DFT results

Crystal & Space group & Case & Theory & Variation of the total magnetic moment [μB] \\
\hline
ordered Cd$_{0.5}$Zn$_{0.5}$S & Pmc2$_1$ & V$_\text{Cd}^{0}$, Cd-rich & r2SCAN & 0.0 \\